Computed values

Compound, Symmetry, Case, Method, Defect formation energy without geometry optimisation [eV], Total moment difference (final − initial) [Bohr magnetons]
RbZnBe3F9, P-6c2, "neutral Zn vacancy, Zn-rich", r2SCAN meta-GGA, 10.96, 2